First-principles data

When the ditantalum silicide (112) (CuAl2 type)/tungsten (110) interface is calculated with r²SCAN+rVV10, the work of separation is 4.80 J/m², the work of adhesion (at most twice the metal's surface energy) is 4.80 J/m², the contact angle is 77 degrees and the spacing is 2.11 Å.
When hafnium (0001)/indium (101) is calculated with r²SCAN+rVV10, the work of separation is 2.72 J/m², the shortest distance across is 3.08 Å and the contact potential is 0.658 eV.
We ran r²SCAN+rVV10 on P4/nmm TaMoN(001) on I-42d ZnGeP2(110) (remark: this method failed a lab check: work of separation) and found that its work of separation is 1.32 J/m².
We ran r²SCAN+rVV10 on Hf$_3$Ge (100)/zinc oxide (11$\bar{2}$0) (remark: this method failed a lab check: work of separation) and found that its work of separation is 3.43 J/m².